Calculated properties

* Ru4Al3Ga [Im-3m]: r2SCAN meta-GGA orientation-averaged linear thermal expansion coefficient α_L(300 K) 8.140 10⁻⁶/K, Grüneisen coefficient at a temperature of 300 K 1.917, constant-pressure heat capacity (Cp) at 300 K 186.32 J/(mol K), S_298.15 213.52 J/(mol K)
* rhombohedral aluminum fluoride (AlF3): r2SCAN meta-GGA orientation-averaged linear thermal expansion coefficient α_L(300 K) 17.53 10⁻⁶/K, linear thermal expansion coefficient perpendicular to the c axis at 300 K 25.45 10⁻⁶/K, linear thermal expansivity along c at 300 K 1.687 10⁻⁶/K, Grüneisen coefficient at a temperature of 300 K 0.710, constant-pressure heat capacity (Cp) at 300 K 74.08 J/(mol K), S_298.15 64.24 J/(mol K) [expt.: heat capacity = 75.122 J/(mol K) (298.15 K), standard entropy = 67 J/(mol K) (298 K)]
* CaCu2Si2 [Fmmm]: PET-OMAD-S (machine-learned potential) orientation-averaged linear thermal expansion coefficient α_L(300 K) 13.45 10⁻⁶/K, Grüneisen coefficient at a temperature of 300 K 1.621, constant-pressure heat capacity (Cp) at 300 K 114.75 J/(mol K), S_298.15 137.30 J/(mol K)
* NaCl-type rubidium hydride (RbH): PET-OMAD-S (machine-learned potential) (remark: doubtful) orientation-averaged linear thermal expansion coefficient α_L(300 K) 31.78 10⁻⁶/K, Grüneisen coefficient at a temperature of 300 K 1.069, constant-pressure heat capacity (Cp) at 300 K 39.90 J/(mol K), S_298.15 64.90 J/(mol K)
* B3 beryllium selenide (BeSe): r2SCAN meta-GGA orientation-averaged linear thermal expansion coefficient α_L(300 K) 7.025 10⁻⁶/K, Grüneisen coefficient at a temperature of 300 K 0.887, constant-pressure heat capacity (Cp) at 300 K 39.86 J/(mol K), S_298.15 42.68 J/(mol K)
* strontium nitride bromide (Sr2NBr) [R-3m]: GGA-PBEsol orientation-averaged linear thermal expansion coefficient α_L(300 K) 16.49 10⁻⁶/K, Grüneisen coefficient at a temperature of 300 K 1.536, constant-pressure heat capacity (Cp) at 300 K 95.64 J/(mol K), S_298.15 142.24 J/(mol K)
* aluminum diboride (AlB2) [P6/mmm]: DFT-LDA orientation-averaged linear thermal expansion coefficient α_L(300 K) 8.980 10⁻⁶/K, Grüneisen coefficient at a temperature of 300 K 1.637, constant-pressure heat capacity (Cp) at 300 K 48.12 J/(mol K), S_298.15 34.95 J/(mol K) [expt.: heat capacity = 43.64 J/(mol K) (AlB2 type), standard entropy = 34.73 J/(mol K) (298.15 K)]
* rock-salt ScN [Fm-3m]: GGA-PBEsol orientation-averaged linear thermal expansion coefficient α_L(300 K) 7.638 10⁻⁶/K, Grüneisen coefficient at a temperature of 300 K 1.752, constant-pressure heat capacity (Cp) at 300 K 38.18 J/(mol K), S_298.15 29.92 J/(mol K) [expt.: linear thermal expansion coefficient = 8.4 10⁻⁶/K (face-centred cubic, 293 to 1343 K), heat capacity = 37.1 J/(mol K) (298.15 K), standard entropy = 29.7 J/(mol K) (cubic, 298 K)]
* α-gallium fluoride (GaF3): GGA-PBEsol orientation-averaged linear thermal expansion coefficient α_L(300 K) 20.34 10⁻⁶/K, linear thermal expansion coefficient perpendicular to the c axis at 300 K 29.41 10⁻⁶/K, linear thermal expansivity along c at 300 K 2.199 10⁻⁶/K, Grüneisen coefficient at a temperature of 300 K 0.684, constant-pressure heat capacity (Cp) at 300 K 83.16 J/(mol K), S_298.15 87.20 J/(mol K) [expt.: heat capacity = 88.8 J/(mol K), standard entropy = 96 J/(mol K) (298 K)]
* platinum(II) sulfide (PtS) [P42/mmc]: GGA-PBEsol orientation-averaged linear thermal expansion coefficient α_L(300 K) 3.353 10⁻⁶/K, Grüneisen coefficient at a temperature of 300 K 0.713, constant-pressure heat capacity (Cp) at 300 K 43.16 J/(mol K), S_298.15 56.32 J/(mol K) [expt.: heat capacity = 43.4 J/(mol K) (cooperite (B17), 298 K), standard entropy = 13.16 cal/(mol K) (cooperite, 298.15 K)]
* Si3GeC4 [P-43m]: PET-OMAD-S (machine-learned potential) orientation-averaged linear thermal expansion coefficient α_L(300 K) 2.721 10⁻⁶/K, Grüneisen coefficient at a temperature of 300 K 0.746, constant-pressure heat capacity (Cp) at 300 K 115.76 J/(mol K), S_298.15 80.96 J/(mol K)
* zircon-type lutetium arsenate (LuAsO4): r2SCAN meta-GGA orientation-averaged linear thermal expansion coefficient α_L(300 K) 3.979 10⁻⁶/K, Grüneisen coefficient at a temperature of 300 K 0.745, constant-pressure heat capacity (Cp) at 300 K 110.04 J/(mol K), S_298.15 116.28 J/(mol K)
* SiTeS [I212121]: PET-OMAD-S (machine-learned potential) orientation-averaged linear thermal expansion coefficient α_L(300 K) -8.772 10⁻⁶/K, Grüneisen coefficient at a temperature of 300 K -0.355, constant-pressure heat capacity (Cp) at 300 K 66.00 J/(mol K), S_298.15 97.68 J/(mol K)
* epsilon-hafnium dihydride (HfH2): GGA-PBEsol orientation-averaged linear thermal expansion coefficient α_L(300 K) 5.556 10⁻⁶/K, Grüneisen coefficient at a temperature of 300 K 1.351, constant-pressure heat capacity (Cp) at 300 K 29.463 J/(mol K), S_298.15 40.50 J/(mol K)
* Pd3MgIn2 [P-3m1]: PET-OMAD-S (machine-learned potential) orientation-averaged linear thermal expansion coefficient α_L(300 K) 16.61 10⁻⁶/K, Grüneisen coefficient at a temperature of 300 K 2.481, constant-pressure heat capacity (Cp) at 300 K 149.10 J/(mol K), S_298.15 238.02 J/(mol K)
* HfNi2Si2 [Fmmm]: GGA-PBEsol orientation-averaged linear thermal expansion coefficient α_L(300 K) 8.596 10⁻⁶/K, Grüneisen coefficient at a temperature of 300 K 1.780, constant-pressure heat capacity (Cp) at 300 K 111.55 J/(mol K), S_298.15 130.60 J/(mol K)
* Mg2Ge2AsP3 [C2]: r2SCAN meta-GGA orientation-averaged linear thermal expansion coefficient α_L(300 K) 4.293 10⁻⁶/K, Grüneisen coefficient at a temperature of 300 K 0.548, constant-pressure heat capacity (Cp) at 300 K 176.32 J/(mol K), S_298.15 214.56 J/(mol K)
* half-Heusler TiRhSb [F-43m]: r2SCAN meta-GGA orientation-averaged linear thermal expansion coefficient α_L(300 K) 7.148 10⁻⁶/K, Grüneisen coefficient at a temperature of 300 K 1.643, constant-pressure heat capacity (Cp) at 300 K 70.35 J/(mol K), S_298.15 90.66 J/(mol K)
* tantalum diarsenide (TaAs2) [P-1]: PET-OMAD-S (machine-learned potential) orientation-averaged linear thermal expansion coefficient α_L(300 K) 6.878 10⁻⁶/K, Grüneisen coefficient at a temperature of 300 K 1.248, constant-pressure heat capacity (Cp) at 300 K 70.83 J/(mol K), S_298.15 94.11 J/(mol K)
* hcp sodium (Na): PET-OMAD-S (machine-learned potential) orientation-averaged linear thermal expansion coefficient α_L(300 K) 50.09 10⁻⁶/K, Grüneisen coefficient at a temperature of 300 K 1.081, constant-pressure heat capacity (Cp) at 300 K 25.72 J/(mol K), S_298.15 47.44 J/(mol K) [expt.: Na (Im-3m): Grüneisen parameter = 1.285 (derived from tabulated expansion, bulk modulus, density and specific heat), heat capacity = 28.3 J/(mol K) (298 K), standard entropy = 12.2 cal/(mol K) (298 K, heat capacity integration); Na (bcc, Im-3m): linear thermal expansion coefficient = 71 10⁻⁶/K (293 to 373 K)]
* B2 RhIn: PET-OMAD-S (machine-learned potential) orientation-averaged linear thermal expansion coefficient α_L(300 K) 12.29 10⁻⁶/K, Grüneisen coefficient at a temperature of 300 K 2.361, constant-pressure heat capacity (Cp) at 300 K 49.22 J/(mol K), S_298.15 73.94 J/(mol K)
* RuSn [Pm-3m]: PET-OMAD-S (machine-learned potential) orientation-averaged linear thermal expansion coefficient α_L(300 K) 10.64 10⁻⁶/K, Grüneisen coefficient at a temperature of 300 K 2.296, constant-pressure heat capacity (Cp) at 300 K 48.72 J/(mol K), S_298.15 69.48 J/(mol K)
* alpha-Ti [P63/mmc]: PET-OMAD-S (machine-learned potential) orientation-averaged linear thermal expansion coefficient α_L(300 K) 1.789 10⁻⁶/K, Grüneisen coefficient at a temperature of 300 K 0.252, constant-pressure heat capacity (Cp) at 300 K 23.31 J/(mol K), S_298.15 30.35 J/(mol K) [expt.: linear thermal expansion coefficient = 8.41 10⁻⁶/K (293 K, 99.9% Ti), Grüneisen parameter = 1.2, heat capacity = 24.9 J/(mol K) (hcp, 293 K), standard entropy = 30.6 J/(mol K) (298 K)]
* MgSi [Pnma]: GGA-PBEsol orientation-averaged linear thermal expansion coefficient α_L(300 K) 15.93 10⁻⁶/K, Grüneisen coefficient at a temperature of 300 K 1.516, constant-pressure heat capacity (Cp) at 300 K 46.34 J/(mol K), S_298.15 55.46 J/(mol K)